formula; symmetry; theory; reflectance (450 nm) [%]; reflectance (550 nm) [%]; reflectance (633 nm) [%]; reflectance (650 nm) [%]
Ba2PtGe3; Fmmm; r2SCAN; 40; 36; 40; 40
trigonal Sn2CuCoHf2; P3m1, no. 156; r2SCAN; 49; 49; 47; 48
cubic Lu2Ca; Fd-3m, no. 227; r2SCAN; 64; 54; 60; 60
tetragonal AuRh2Zr3; P4/mmm, no. 123; r2SCAN; 33; 46; 63; 65
YCo3Si7; R-3c; r2SCAN; 49; 51; 52; 52
PdSn4P2; P2/m; r²SCAN+rVV10; 43; 49; 46; 46
double perovskite IrCeSr2O6; -; r2SCAN; 17; 13; 20; 22
trigonal Ni3AgO2F6; P-3m1, no. 164; r²SCAN+U; 10; 27; 30; 31
orthorhombic Pd2Y3La; Pmc21, no. 26; r2SCAN; 41; 51; 58; 58
orthorhombic Ga2CaGe; Pnma, no. 62; r2SCAN; 57; 62; 62; 62
CaCdPb; P-62m; r2SCAN; 58; 60; 62; 62
monoclinic Ni7Zr2; C2/m, no. 12; r2SCAN; 55; 58; 63; 63
tetragonal IrTiCa; P4/nmm, no. 129; r2SCAN; 36; 32; 50; 51
tetragonal AlBa4As4; P42/nmc, no. 137; r²SCAN+rVV10; 27; 25; 26; 25
orthorhombic InNi2Pr; Pmma, no. 51; r2SCAN; 54; 55; 54; 55
rhombohedral Y4P3; R-3m, no. 166; r²SCAN+rVV10; 33; 23; 37; 40
tetragonal RhNiCaAs2; I-4m2, no. 119; r2SCAN; 46; 46; 47; 47
Mg4Ag4Ga3; C2/m; r2SCAN; 77; 72; 71; 71
tetragonal Sn2Sr2AsP; P4mm, no. 99; r²SCAN+rVV10; 31; 42; 44; 42
La2Ni2Pd; P4/mbm; r2SCAN; 53; 56; 56; 57
AgAu4Zn3; P4/mmm; r2SCAN; 67; 73; 81; 83
rhombohedral Al6Au8Pd; R-3, no. 148; r2SCAN; 69; 70; 70; 69
rhombohedral InPd8Ca3; R3m, no. 160; r2SCAN; 55; 56; 62; 63
orthorhombic MnCrTi; Imma, no. 74; r2SCAN; 59; 61; 63; 62